Computed values

compound; symmetry; case; theory; remark; result; experiment
scheelite strontium tungstate; -; -0.75% [110] uniaxial strain; r²SCAN; -; "lowest optical phonon frequency at Γ (imaginary shown as negative) 74.01 cm⁻¹; average ε∞ 3.350; mean long-wavelength refractive index 1.830"; unstrained SrWO4 (I41/a): refractive index = 1.8719 (at 589 nm, along c)
CrCoSi; Pnma; -; r²SCAN; without scattering by spins; "r2SCAN phonon thermal conductivity in the a direction at room temperature from Boltzmann transport theory 24.12 W/mK; κ_lat,b (300 K, BTE, r2SCAN) 31.30 W/mK; lattice contribution to the c-axis thermal conductivity at room temperature from Boltzmann transport theory at the r2SCAN level 30.64 W/mK; average lattice thermal conductivity κL at room temperature without isotope scattering (Boltzmann transport equation, r2SCAN) 28.98 W/mK; largest eigenvalue of κ_lat (r2SCAN, phonon BTE, T = 300 K) 31.30 W/mK"; -
Y3Ag3Bi4; I-43d; -; r2SCAN+rVV10; -; "∂Eg/∂p 0.0 meV/GPa; theoretical band gap volume deformation potential 0.00 eV; theoretical dE_g^dir/d ln V -1.20 eV; bulk modulus B 70.9 GPa"; -
AgOsCl5; C2/c, no. 15; -; r2SCAN+rVV10; -; "distance between the nearest osmium and chlorine atoms 2.27 Å; distance between the nearest silver and chlorine atoms 2.49 Å"; -